Simulation summary

SrAuAl6 [P4/mmm] by PBEsol+SOC → resistivity rise at 300 K 0.38 % per K, resistivity at 77 K 2.1 μΩ cm, resistivity of 8nm wire along best of three axes at 300 K 42 μΩ cm, current weighted mean free path at 300 K 15 nm, Drude lifetime at 300 K 18 fs, electronic thermal conductivity by Wiedemann Franz at 300 K 46 W/(m K)
Sc2BiS [R-3m], W_Bi, substitution level 1/7 by DFT (r2SCAN) (remark: doubtful) → mean distance from the doped site to its 6 nearest neighbours 2.901 Å
YbCu3Fe4O12 [Im-3] by r2SCAN+U → formation energy -1.49 eV per atom
orthorhombic BeSiN2 [Pna21], Li on Be's site, in the growth that favours it most by r2SCAN with HSE06 band edges (remark: further charges may be stable) → formation energy with Fermi level in mid gap 0.62 eV
LaBSe3 [Pna21] by DFT (r2SCAN) → nearest neighbours (B–Se) 1.94 Å, nearest neighbours (La–Se) 3.05 Å
TlAgMgSe2 [Cmme] by r2SCAN+rVV10 → hole mass (along a) 0.31 m_e, hole mass (along c) 0.47 m_e, hole mass (along b) 0.85 m_e
Zr4CuSnC2 [P-6m2] by DFT (r2SCAN) → field gradient Vzz (Cu) -2.14 ×10²¹ V/m², field gradient's asymmetry (Cu) 0.00, quadrupole coupling size (Cu) 11.4 MHz, highest NQR line (Cu) 5.70 MHz, field gradient Vzz (Sn) -31.0 ×10²¹ V/m², field gradient's asymmetry (Sn) 0.00
FeAsTe [P21/c] by HISS (remark: without LO-TO splitting) → highest zone-center phonon 356 cm⁻¹